Calculated properties

We ran PBEsol on Cs₂MgBrClI₂ (Immm) and found that its volume of the unit cell (14 atoms) is 523.9 Å³.

When GaAl₃N₄ (R3̄m) is calculated with SevenNet-0 (machine-learned potential), the volume of the unit cell (hexagonal axes) is 206.4 Å³ and the number of formula units Z is 3.

When NbTi2VO8 (Cmm2) is calculated with PET-OMat-S (machine-learned potential), the volume of the unit cell is 269.5 Å³ and the number of atoms in the cell is 24.

When Nb₂CN (Pmmn) is calculated with PET-OMat-S (machine-learned potential), the volume of the unit cell (Z = 2) is 90.54 Å³ and the volume per atom is 11.32 Å³.

When ScCuSi (Pnma) is calculated with r2SCAN+rVV10, the volume of the unit cell (Z = 4) is 184.9 Å³.

We ran PBEsol on CoPtNi (P6̄m2) and found that its volume of the unit cell (3 atoms) is 36.60 Å³ and its volume per atom is 12.20 Å³.

When GeS₂ (P4₂/mnm) is calculated with HSE06, the volume of the unit cell (6 atoms) is 121.5 Å³.

We ran r2SCAN+rVV10 on orthorhombic perovskite NaOsO₃ and found that its volume of the unit cell is 213.8 Å³ and its number of formula units Z is 4.